DFT results

C12H14MoO3Si (P-1, triclinic) / r2SCAN+rVV10 / electron density of states mass: 4.4 m_e / effective density of conduction states at 300 K: 2.3e+20 per cm³ / distance to the next conduction band: 0.03 eV / hole mass: 49 m_e / hole density of states mass: 21 m_e / effective density of valence states at 300 K: 2.4e+21 per cm³